Computed values

| Formula | Space group | Functional | Remark | Result |
|---|---|---|---|---|
| indium oxide (In$_{4}$O$_{3}$) | I4/mmm | MACE-MPA-0 (machine-learned potential) | - | conventional cell volume (Z = 2) 242.2 Å³ |
| ilmenite CdTiO$_{3}$ | - | MACE-MPA-0 (machine-learned potential) | - | volume of the unit cell (hexagonal axes) 367.4 Å³; number of atoms in the cell 30; volume per atom 12.25 Å³ |
| ordered In$_{0.4}$Ga$_{0.6}$P$_{0.6}$Sb$_{0.4}$ | R3m | MACE-MPA-0 (machine-learned potential) | - | cell volume V (hexagonal axes) 797.2 Å³; number of atoms in the cell 30; volume per atom 26.57 Å³ |
| Cs2FBr | P4/mmm | GGA-PBEsol | - | conventional cell volume 155.8 Å³; number of formula units Z 1 |
| LiPSe$_{2}$ | Cc | HSE | - | cell volume (16 atoms) 349.0 Å³ |
| Ag$_{3}$IBr$_{2}$Cl$_{2}$ | C2/m | r2SCAN+D4 | - | unit cell volume 409.8 Å³; number of formula units Z 2; volume per atom 25.61 Å³ |
| Hg$_{3}$AsCl$_{2}$Br | Pm | GGA-PBEsol | doubtful | conventional cell volume (Z = 1) 211.5 Å³; volume per atom 30.21 Å³ |
| radium osmium oxide (RaOs$_{2}$O$_{6}$) | P$\bar{3}$1m | r²SCAN | - | unit-cell volume 142.5 Å³; number of atoms in the cell 9 |
| CaLaIrRuSn2 | Pmm2 | r2SCAN+rVV10+SOC | - | cell volume V 143.6 Å³; number of atoms in the cell 6 |
| samarium cobalt gallium sulfide (Sm$_{3}$CoGaS$_{7}$) | P6$_{3}$ | r²SCAN | - | unit cell volume (24 atoms) 511.2 Å³ |
| tantalum niobium vanadium nitride (TaNb$_{2}$VN$_{4}$) | Pmm2 | r2SCAN+SOC | - | unit cell volume (8 atoms) 82.34 Å³ |
| CuFe$_{2}$P$_{2}$N$_{5}$ | Cmc2$_{1}$ | r2SCAN+rVV10 | - | volume of the unit cell (Z = 4) 401.2 Å³ |